Compound; Symmetry; System; Functional; Remark; Result
Hg2PaBr4; C2/m; -; r²SCAN+rVV10; -; "mean Bader basin volume (Hg) 39.7 Å³; mean Bader basin volume (Pa) 21.0 Å³; mean Bader basin volume (Br) 36.3 Å³"
Au₂Sn; I4/mmm, tetragonal; (1 0 1)-oriented surface, 10.2 Å film; LDA; doubtful; work function 4.51 eV
BeMoN₂; P6₃mc, hexagonal; (101̄0)-oriented surface; r²SCAN; -; surface energy 2.39 J/m²
SmPaGe₂O₈; I4̄m2, tetragonal; -; r²SCAN shifted to the HSE06 gap; 4f levels left out; "onset of direct absorption at 1 per μm 4.93 eV; calculated onset above band gap 0.05 eV; onset of direct absorption at 10 per μm 4.99 eV; direct absorption at 589 nm 0.00 per μm; efficiency of an ideal solar cell 0.5 μm thick by direct absorption 0.0 %"